tetragonal YAuIn₃ in I4mm
functional: DFT-r2SCAN
L* (CIELAB colour): 83
CIE 1976 a* coordinate: 0.00
CIELAB b*: -2
C*: 2

cubic Mg₃ZnO₄ in P4̄3m, Co-on-Mg substitution
functional: DFT-HSE06
(+1/0) donor level above the valence band: 1.72 eV
(+1/0) donor level below the conduction band: 2.73 eV

tetragonal La₄Al₃FeC₄N₄ in I4̄2m
functional: DFT-PBEsol
net magnetization: 0.09 μB per atom

monoclinic GaSCl in P2₁/m, on the lattice of AlSCl
functional: DFT (LDA)
lowest zone-center optical phonon frequency (negative if imaginary): 59.68 cm^-1

monoclinic C₃₂H₂₄N₂O₈Rh₂ in C2/m
functional: r²SCAN+rVV10
formation energy relative to the convex hull: 210 meV atom⁻¹
E_coh: 5.32 eV atom⁻¹
mass density: 1.63 g/cm3

Td-WTe₂, p-type transport
functional: r²SCAN + spin-orbit coupling
remark: The undoped crystal's own electrons and holes change the coefficient by 10 μV/K or more up to 10²⁰ per cm³ at 300 K, up to 10²¹ at 600 K and up to 10²¹ at 900 K, and the second set's often at heavier doping and lower temperature too. Those values, of which some even have their sign reversed, hang on the overlap, and on giving electrons and holes the same relaxation time. r2SCAN can close a real gap. HSE06 gives these bands no gap
maximum S²σ/τ at room temperature: 11 ×10¹⁰ W/(m K² s)
maximum S²σ/τ at 600 K: 22 ×10¹⁰ W/(m K² s)
maximum S²σ/τ at 900 K: 22 ×10¹⁰ W/(m K² s)

trigonal BaSr₂ZrAl₂O₉ in P3̄m1, +0.5% biaxial strain in the (0001) plane
functional: DFT-r2SCAN
out-of-plane strain normal to (0001): -0.353 %

tetragonal W₂Cr(100) slab in I4/mmm, 7.6 Å film
functional: DFT-r2SCAN
density of states within about 0.2 eV of the Fermi energy: 0.723 states/eV per atom
spin polarization ratio near the Fermi energy: 18.84 %
largest local spin magnetic moment μ_spin: 3.389 Bohr magnetons